Computed values

When KLi5Sn2 intermetallic (R-3m, No. 166) is calculated with r2SCAN meta-GGA, the optical transmission window width above the lowest-energy plasmon is 0.00 eV, the width of the photon-energy range with indefinite permittivity is 0.00 eV, the C* value in CIELAB colour space is 16, the lightness L* is 59, the color coordinate a* is -12 and the b* (yellowness/blueness) is -10. When the actinium bismuth telluride AcBiTe (P4/nmm, No. 129) is calculated with r2SCAN meta-GGA, the optical transmission window width above the lowest-energy plasmon is 0.00 eV, the width of the photon-energy range with indefinite permittivity is 1.56 eV, the C* value in CIELAB colour space is 17, the lightness L* is 54, the color coordinate a* is 14 and the b* (yellowness/blueness) is -9. When ThGeTe (I4/mmm, No. 139) is calculated with r2SCAN+D4, the optical transmission window width above the lowest-energy plasmon is 0.00 eV, the width of the photon-energy range with indefinite permittivity is 0.65 eV, the C* value in CIELAB colour space is 9, the lightness L* is 69, the color coordinate a* is -2 and the b* (yellowness/blueness) is -9. When HgTaS2 (P63/mmc) is calculated with r2SCAN+rVV10, the optical transmission window width above the lowest-energy plasmon is 0.00 eV, the width of the photon-energy range with indefinite permittivity is 0.13 eV, the C* value in CIELAB colour space is 8, the lightness L* is 56, the color coordinate a* is 4 and the b* (yellowness/blueness) is -7. When ReSi2 (I4/mmm) is calculated with r2SCAN meta-GGA, the optical transmission window width above the lowest-energy plasmon is 0.00 eV, the width of the photon-energy range with indefinite permittivity is 0.00 eV, the C* value in CIELAB colour space is 15, the lightness L* is 57, the color coordinate a* is -1 and the b* (yellowness/blueness) is -15. We ran r2SCAN meta-GGA on the magnesium titanium nitride MgTi3N4 (Pm-3m, No. 221) and found that its optical transmission window width above the lowest-energy plasmon is 0.00 eV, its width of the photon-energy range with indefinite permittivity is 0.00 eV, its C* value in CIELAB colour space is 19, its lightness L* is 51, its color coordinate a* is -4 and its b* (yellowness/blueness) is -18. When the strontium yttrium sulfide SrYS2 (P6_3/mmc, No. 194) is calculated with r2SCAN meta-GGA, the optical transmission window width above the lowest-energy plasmon is 0.42 eV, the width of the photon-energy range with indefinite permittivity is 0.06 eV, the C* value in CIELAB colour space is 33, the lightness L* is 62, the color coordinate a* is 11 and the b* (yellowness/blueness) is 31. We ran r2SCAN+rVV10 on Hg3SbF6 (P-3m1) and found that its optical transmission window width above the lowest-energy plasmon is 0.13 eV, its width of the photon-energy range with indefinite permittivity is 1.07 eV, its C* value in CIELAB colour space is 9, its lightness L* is 68, its color coordinate a* is -7 and its b* (yellowness/blueness) is -5. When NaB2P2 (P-3m1, No. 164) is calculated with r2SCAN meta-GGA, the optical transmission window width above the lowest-energy plasmon is 0.18 eV, the width of the photon-energy range with indefinite permittivity is 0.24 eV, the C* value in CIELAB colour space is 6, the lightness L* is 61, the color coordinate a* is -4 and the b* (yellowness/blueness) is 5. When Ac4BiSb3O4 (Pmm2, No. 25) is calculated with r2SCAN+rVV10, the optical transmission window width above the lowest-energy plasmon is 0.00 eV, the width of the photon-energy range with indefinite permittivity is 2.29 eV, the C* value in CIELAB colour space is 16, the lightness L* is 79, the color coordinate a* is 7 and the b* (yellowness/blueness) is 14. We ran r2SCAN+rVV10 on the sodium palladium bismuth antimonide Na8PdBi7Sb2 (P4/mmm, No. 123) and found that its optical transmission window width above the lowest-energy plasmon is 0.00 eV, its width of the photon-energy range with indefinite permittivity is 1.25 eV, its C* value in CIELAB colour space is 1, its lightness L* is 84, its color coordinate a* is -1 and its b* (yellowness/blueness) is 1. We ran r2SCAN meta-GGA on BaCa3Pd intermetallic (Pm-3m, No. 221) and found that its optical transmission window width above the lowest-energy plasmon is 0.00 eV, its width of the photon-energy range with indefinite permittivity is 0.00 eV, its C* value in CIELAB colour space is 5, its lightness L* is 76, its color coordinate a* is 5 and its b* (yellowness/blueness) is -1. When TiOF (Pmmn) is calculated with r2SCAN meta-GGA, the optical transmission window width above the lowest-energy plasmon is 0.21 eV, the width of the photon-energy range with indefinite permittivity is 1.41 eV, the C* value in CIELAB colour space is 55, the lightness L* is 81, the color coordinate a* is -25 and the b* (yellowness/blueness) is 49. When thorium dichloride (P-3m1, No. 164) is calculated with r2SCAN+rVV10, the optical transmission window width above the lowest-energy plasmon is 0.00 eV, the width of the photon-energy range with indefinite permittivity is 1.44 eV, the C* value in CIELAB colour space is 40, the lightness L* is 70, the color coordinate a* is 8 and the b* (yellowness/blueness) is 39. We ran r2SCAN meta-GGA on the nickel aluminum silicide NiAlSi (F-43m, No. 216) and found that its optical transmission window width above the lowest-energy plasmon is 0.00 eV, its width of the photon-energy range with indefinite permittivity is 0.00 eV, its C* value in CIELAB colour space is 22, its lightness L* is 54, its color coordinate a* is 8 and its b* (yellowness/blueness) is -21. When the lithium antimonide Li2Sb (Fm-3m, No. 225) is calculated with r2SCAN meta-GGA, the optical transmission window width above the lowest-energy plasmon is 1.39 eV, the width of the photon-energy range with indefinite permittivity is 0.00 eV, the C* value in CIELAB colour space is 97, the lightness L* is 77, the color coordinate a* is 1 and the b* (yellowness/blueness) is 97.